1. TiSi₂O₆ (Pbca, no. 61): r2SCAN electron band mass 13.00 m_e